{"formula": "CoMg2", "sg": "P-3m1", "xc": "PBEsol", "remark": "another spin order may be lower", "total magnetic moment [μB/formula unit]": 1.21}
{"formula": "CaMnCl4", "sg": "Fdd2", "xc": "r2SCAN+U", "total spin moment per formula unit [μB]": 0.00}
{"formula": "Pt12Ni2Ru", "sg": "I4/m", "xc": "PBEsol", "remark": "another spin order may be lower", "magnetic moment [μB per formula unit]": 2.53}
{"formula": "Cu2SBr", "sg": "I-42d", "xc": "HSE06", "magnetic moment [μB per formula unit]": 1.0}